Computed values

Compound	Symmetry	Method	Result
tetragonal Ga$_{5}$P$_{3}$As$_{2}$	I$\bar{4}$m2, tetragonal	DFT (PBEsol)	cell volume 421.6 Å³; number of formula units Z 2
tetragonal Ca$_{2}$ZrTiO$_{6}$	P4/mmm, tetragonal	r2SCAN meta-GGA	cell volume 127.8 Å³; number of atoms in the cell 10; volume per atom 12.78 Å³
β-magnesium pyrophosphate	C2/m, monoclinic	DFT (PBEsol)	cell volume (22 atoms) 234.9 Å³; volume per atom 10.68 Å³
rhombohedral Bi$_{2}$Te$_{3}$ (bismuth telluride)	R$\bar{3}$m, rhombohedral	PBE+D3(BJ)	cell volume (hexagonal axes, Z = 3) 501.4 Å³; volume per atom 33.43 Å³
LiRhS2	P-3m1	r2SCAN+D3(BJ)	cell volume (Z = 1) 61.25 Å³
tetragonal MnFeAs	P4/nmm	r2SCAN+rVV10	cell volume 86.64 Å³; number of atoms in the cell 6; volume per atom 14.44 Å³
tetragonal PbCrO$_{4}$ (lead chromate)	I4$_{1}$/a, tetragonal	r2SCAN meta-GGA	cell volume 336.4 Å³; number of atoms in the cell 24
orthorhombic La$_{4}$As$_{3}$S	Cmmm, orthorhombic	r2SCAN+rVV10	cell volume 454.2 Å³; number of formula units Z 2; volume per atom 28.39 Å³
NbHTe2	R3m	optB86b-vdW	cell volume (hexagonal axes, Z = 3) 244.0 Å³
tetragonal Cu$_{2}$NiS$_{2}$	P$\bar{4}$2$_{1}$m, tetragonal	r2SCAN meta-GGA	cell volume 146.5 Å³; number of atoms in the cell 10
tetragonal Hf$_{2}$N (dihafnium nitride)	I4$_{1}$/amd, tetragonal	DFT (PBEsol)	cell volume (12 atoms) 182.2 Å³
cubic Rb$_{2}$CaPbBr$_{6}$	Fm$\bar{3}$m, cubic	HSE06 hybrid DFT	cell volume 1592 Å³; number of formula units Z 4
tetragonal NdRe$_{2}$Si$_{2}$B	P4/mmm, tetragonal	r2SCAN meta-GGA	cell volume 94.98 Å³; number of formula units Z 1
monoclinic Co$_{3}$O$_{2}$(BO$_{3}$)	P2/m, monoclinic	r2SCAN+U	cell volume (Z = 2) 165.6 Å³
cubic HfNi$_{4}$Ga	F$\bar{4}$3m, cubic	r2SCAN meta-GGA	cell volume (Z = 4) 301.2 Å³
monoclinic NiO(OH) (nickel oxyhydroxide)	Cm, monoclinic	r2SCAN+U	cell volume (8 atoms) 65.68 Å³